Computed values

Cu1 Ga4 Rh1 Sc2 [#38], (102)-oriented surface, terminated by half a layer of Sc, with Sc and 2 Ga beneath
functional: r2SCAN meta-GGA
vacuum work function: 3.2 eV

ordered YSi0.75Ge0.25 [#8]
functional: GAM
cell volume per atom: 21 A^3/atom

Fe2 O9 Ru1 Sr3 [#164]
functional: r2SCAN+U
magnetic moment per atom: 0.4 μB per atom

As1 Cu1 Sn1 Te1 [#160], (0001)-oriented surface
functional: r2SCAN+rVV10
surface energy σ: 0.4 J m-2

cubic perovskite BaTiO3
functional: r2SCAN meta-GGA
formation energy from the elements: -3.4 eV atom⁻¹
lab value: BaTiO3 (P4mm): formation enthalpy -1659.8 kJ/mol, or -3.4405 eV/atom (298 K)

Na2AgBi3ZrS8 [C2/m]
functional: HSE06 hybrid DFT
formation energy from the elements: -0.8 eV atom⁻¹

As3 Fr1 Rb1 [#69]
functional: r2SCAN+rVV10
formation energy from the elements: -0.5 eV atom⁻¹

Al–Hf–O–N glass (22.2 at.% Al, 17.4 at.% Hf, 44.7 at.% O and 15.7 at.% N)
functional: r2SCAN+rVV10
remark: a learned potential made the glass
mass density: 6.572 g/cm³
Young's modulus: 159.629 GPa
average cation coordination number: 5.071
average bond length d_avg: 1.982 angstrom
ΔE_form: -2.893 eV atom⁻¹

calcite-type CrBO3, (01-18)-oriented surface, O-terminated, with CrBO beneath, from the bulk band edges
functional: r2SCAN+U
E_vac − E_VBM: 6.5 eV

Ba2SrTi3O9 [Cmm2], (110) surface, ending in half a plane of SrO over TiO2
functional: r2SCAN meta-GGA
displacement of surface strontium atoms away from the middle of the slab: -0.26 angstrom
displacement of surface oxygen atoms away from the middle of the slab: 0.03 angstrom

Hg1 Mg2 Se5 Zn2 [#160]
functional: PET-OMat-S+D3(BJ) (machine-learned potential)
minimum optical phonon frequency ω_min at the Γ point (imaginary modes negative): 19.52 cm⁻¹

Au1 Co1 Te4 [#12]
functional: r2SCAN+rVV10
zz component of the Co electric-field-gradient tensor in its principal axis system: 1.53 ×10²¹ V/m²
quadrupole asymmetry parameter for cobalt: 0.47
magnitude of CQ(Co): 15.5 MHz
highest NQR transition frequency for Co: 3.25 MHz

Ag1 Ca1 Sb1 [#62], Fe_Ca
functional: HSE06 hybrid DFT
(-/0) acceptor level above the valence band: 0.15 eV
(-/0) acceptor level below the conduction band: 0.27 eV

Ag1 Ga6 In12 [#148]
functional: r2SCAN meta-GGA
zz component of the Ag electric-field-gradient tensor in its principal axis system: 7.84 ×10²¹ V/m²
quadrupole asymmetry parameter for silver: 0.00
zz component of the Ga electric-field-gradient tensor in its principal axis system: 1.95 ×10²¹ V/m²
quadrupole asymmetry parameter for gallium: 0.72
magnitude of CQ(Ga): 8.04 MHz
highest NQR transition frequency for Ga: 4.36 MHz

H1 K1 P1 [#1], +3% uniaxial strain along [100]
functional: G0W0+BSE
binding energy E_bind of the lowest momentum-direct exciton: 0.924 eV
optical gap (lowest bright exciton): 2.976 eV
n at 589 nm including e–h interaction: 1.991

Cl6 Na1 Ru1 Tl1 [#5]
functional: r2SCAN+rVV10
hole mass 9° off the bc-plane normal: 9.1 m0
hole eff. mass (9° from c): 17 m0
hole mass along the b-axis: 48 m0

Ca1 Pb2 Sn3 Te6 [#12]
functional: r2SCAN+rVV10
average QTAIM atomic volume of Ca: 15.2 Å³
average QTAIM atomic volume of Pb: 27.6 Å³
average QTAIM atomic volume of Sn: 25.7 Å³
average QTAIM atomic volume of Te: 41.0 Å³

Ag7 Ni1 [#139]
functional: DFT (PBEsol)
density of states within about 0.2 eV of the Fermi energy: 0.371 states/eV per atom
G_Hill: 38.59 GPa
VRH Young's modulus: 105.2 GPa
elastic stiffness constant C11: 156.2 GPa
elastic stiffness constant C12: 113.5 GPa
elastic stiffness constant C13: 114.2 GPa

Bi1 S2 Tl1 [#166], at 0.5 GPa
functional: HSE06 hybrid DFT
calculated bandgap energy: 0.9 eV
lab value: Bi1 S2 Tl1 (R-3m) at ambient pressure: band gap 0.4 eV

Ti3Mo [Fm-3m]
functional: r2SCAN+SOC
Mo orbital magnetic moment (spin quantization axis along a): -0.006 Bohr magnetons

Al3 Hf3 Pd1 [#63]
functional: r2SCAN meta-GGA
hafnium 5d occupation number per atom: 3.1
hafnium 5d band centre (filled states only, Fermi level at zero): -1.85 eV
palladium 4d occupation number per atom: 9.2
palladium 4d band centre (filled states only, Fermi level at zero): -4.28 eV
aluminum 3p occupation number per atom: 2.3
aluminum 3p band centre (filled states only, Fermi level at zero): -3.10 eV

Cl4 Cs2 I2 Pa1 [#139]
functional: r2SCAN+rVV10
zz component of the Cs electric-field-gradient tensor in its principal axis system: 2.42 ×10²¹ V/m²
quadrupole asymmetry parameter for cesium: 0.00
magnitude of CQ(Cs): 0.201 MHz
highest NQR transition frequency for Cs: 0.043 MHz
zz component of the I electric-field-gradient tensor in its principal axis system: 7.47 ×10²¹ V/m²
quadrupole asymmetry parameter for iodine: 0.00

La2 Sb1 [#129], (101)-oriented surface, 4.1 Å film
functional: DFT-LDA
calculated bandgap energy: 0.0 eV
lab value: bulk La2 Sb1 (I4/mmm): band gap 0 eV (a metal, no gap)

Hf2 Sb1 Zr1 [#63]
functional: r2SCAN meta-GGA
density of states at the Fermi level: 0.51 per eV per atom

La1 Lu1 O3 [#10], 1 + 1 superlattice
functional: DFT (PBEsol)
CBM effective mass: 0.54 m0

Mg4In15Sn [P4/mmm]
functional: r2SCAN meta-GGA
spectral extent of optical hyperbolicity: 0.00 eV
average interband contribution to Im(ε) in the 800–2500 nm range: 101

C15H14InNOS [#2]
functional: r2SCAN+rVV10
magnitude of CQ(In): 776 MHz
highest NQR transition frequency for In: 128 MHz
zz component of the O electric-field-gradient tensor in its principal axis system: 14.0 ×10²¹ V/m²
quadrupole asymmetry parameter for oxygen: 0.25
magnitude of CQ(O): 8.66 MHz
highest NQR transition frequency for O: 2.57 MHz

Ce1 Cl3 Y1 [#12]
functional: r2SCAN+U
E_above_hull: 24 meV atom⁻¹
ρ: 3.92 g/cm³

As1 Ba3 Br2 [#71]
functional: r2SCAN+rVV10
density of states at the Fermi level: 0.36 per eV per atom

Cd1 Pb3 Sn1 Te5 [#160]
functional: r2SCAN meta-GGA
elastic stiffness constant C13: 33.64 GPa
elastic stiffness constant C33: 65.49 GPa
elastic stiffness constant C44: 19.54 GPa
Poisson's ratio from the Hill-averaged bulk and shear moduli: 0.325
longitudinal wave velocity of the polycrystalline aggregate: 3.008 km/s
transverse elastic wave velocity in the polycrystal: 1.531 km/s

B2 Mo1 Ni1 W1 [#44]
functional: r2SCAN meta-GGA
bare conduction-electron plasma energy Ep: 3.29 eV
lowest principal unscreened plasma frequency: 3.18 eV
αs (opaque sample): 43 %
visible light transmittance of a 10 nm film: 19 %
spectral extent of optical hyperbolicity: 0.00 eV
average interband contribution to Im(ε) in the 800–2500 nm range: 44

Mg1 N1 Ti3 [#221]
functional: r2SCAN meta-GGA
Raman scattering efficiency of the most intense mode: 0 ×10⁻⁹ per cm per sr
total Raman scattering efficiency S: 0 ×10⁻⁹ per cm per sr